## Ca₃Pd₉GeB₂ [P3̄m1]
DFT (r2SCAN) results
formation energy: -0.6 eV per atom

## Sn₂GeSi₅ [P3m1]
r²SCAN-L results
formation energy: 0.2 eV per atom

## 1T-SnSeS
r²SCAN+rVV10 results
formation energy: -0.5 eV per atom

## FePd₃Pt₅ [Imm2], FM
DFT (LDA) results
remark: doubtful: it includes the strain energy of another functional's geometry
formation energy: -0.1 eV per atom

## CaCuAl [P6̄2m]
DFT (r2SCAN) results
formation energy: -0.2 eV per atom

## As2O5 [P212121]
optB88-vdW results
formation energy: -1.2 eV per atom
lab value: formation enthalpy -221.1 kcal/mol (298 K)

## C₂H₇NaO₄S₂ [Pna2₁]
r²SCAN+rVV10 results
formation energy: -0.8 eV per atom

## Fe₅Se₄ [I4/m]
DFT (r2SCAN) results
formation energy: -0.3 eV per atom

## Sc₂In₂Al₃N₇ [R3m]
DFT-PBEsol results
formation energy: -1.0 eV per atom

## Ti₃Au₂Ga₃ [Immm]
DFT (r2SCAN) results
formation energy: -0.4 eV per atom

## LiGaGe2Se6 [Cc]
DFT (r2SCAN) results
formation energy: -0.6 eV per atom

## CoRh₂Se₂ [Ibam]
DFT (r2SCAN) results
formation energy: -0.2 eV per atom

## HfSiS [P4/nmm]
DFT (r2SCAN) results
formation energy: -1.3 eV per atom

## C₂H₃AgN₆O₂ [P2₁/c]
r²SCAN+rVV10 results
formation energy: 0.1 eV per atom

## In₉GaSn₂ [Pmmm]
DFT (r2SCAN) results
formation energy: 0.1 eV per atom

## Mg3Zn2Te5 [I-4m2]
PET-MAD-S 1.6 (machine-learned potential) results
formation energy: -0.9 eV per atom

## Y₃CTe [Cmcm]
r²SCAN+SOC results
remark: doubtful: it includes the strain energy of another functional's geometry
formation energy: -0.9 eV per atom

## Sr₂CoScAsO₃ [P4/nmm]
DFT (r2SCAN) results
formation energy: -2.6 eV per atom

## RbAuPaSe₃ [Cmcm]
r²SCAN+rVV10 results
formation energy: -1.3 eV per atom

## Cu₂TiSe₃ [C222]
r²SCAN+rVV10 results
formation energy: -0.7 eV per atom

## RbBaCrO₄ [Pnma]
r²SCAN+U results
formation energy: -2.4 eV per atom

## In3Ga2Sb5 [Cm]
hybrid DFT (HSE06) results
formation energy: -0.2 eV per atom

## schoenite (K₂Mg(SO₄)₂·6H₂O)
DFT (r2SCAN) results
formation energy: -1.5 eV per atom
lab value: formation enthalpy -4538 kJ/mol for K2Mg(SO4)2(H2O)6 (monoclinic)

## Al8As3Sb5 [R3m], R3m order with 25% unlike pairs
DFT (r2SCAN) results
formation energy: -0.4 eV per atom